Calculated properties

| Formula | Space group | Functional | Remark | Result |
|---|---|---|---|---|
| Ge2N | P-3 | r2SCAN | - | unit cell volume 1226 Å³; number of atoms in the cell 72 |
| SnSi6C5Ge2 | R3m | rev-vdW-DF2 | - | unit cell volume (hexagonal axes) 599.9 Å³; number of formula units Z 3 |
| Ni8Co2Mn | C2/m | r2SCAN | - | unit cell volume 237.8 Å³; number of formula units Z 2 |
| Ga4P2AsSb | P-4m2 | PBEsol | - | unit cell volume 181.3 Å³; number of atoms in the cell 8 |
| Mn2Mg2SeTe3 | P3m1 | SevenNet-l3i5 (machine-learned potential) | not the ground state | unit cell volume 198.1 Å³; number of atoms in the cell 8 |
| CaMg15W8O40 | Cm | r2SCANh | - | unit cell volume 1548 Å³; number of atoms in the cell 128 |
| SnPb2ClF5 | Cm | r2SCAN+rVV10 | - | unit cell volume 312.1 Å³; number of atoms in the cell 18; volume per atom 17.34 Å³ |
| MoNa3O3F3 | R3 | LDA | - | unit cell volume (hexagonal axes) 367.1 Å³; number of atoms in the cell 30 |
| Nb2CP MAX phase | - | SevenNet-l3i5 (machine-learned potential) | - | unit cell volume (8 atoms) 110.5 Å³ |
| Zn5PbS6 | P3m1 | r2SCAN | - | unit cell volume (12 atoms) 258.0 Å³ |
| Al2PN | P4/mmm | PET-OMAD-S (machine-learned potential) | - | unit cell volume (4 atoms) 49.82 Å³; volume per atom 12.45 Å³ |
| Cu3N | Pm-3m | PBEsol | - | unit cell volume (4 atoms) 54.20 Å³ |